Computed values

Pb2ZrTiO6 (Pmm2) | PBEsol | unit-cell volume (10 atoms): 135.8 Å³ | volume per atom: 13.58 Å³
Cu3InO6 (No. 166) | r2SCAN | unit-cell volume (hexagonal axes, Z = 9): 1156 Å³
Ti3Zn2Al (P2/m) | PBEsol | unit-cell volume: 90.74 Å³ | number of atoms in the cell: 6 | volume per atom: 15.12 Å³
B2NAs (No. 156) | LDA | unit-cell volume: 140.0 Å³ | number of formula units Z: 3
KEuCuH4 (No. 11) | r2SCAN | unit-cell volume (Z = 2): 217.4 Å³
Ba3MgNb32O56 (Pm) | r2SCAN | unit-cell volume (92 atoms): 1149 Å³ | volume per atom: 12.49 Å³
YAgS2 (No. 113) | rSCAN | unit-cell volume (8 atoms): 174.4 Å³
In4Ga2Se5S (No. 156) | HSE06+D3 | unit-cell volume (Z = 1): 333.0 Å³